Calculated properties

[r2SCANh] Tl2CeCu2S4 in C2/m: ΔE_f = -1.01 eV atom⁻¹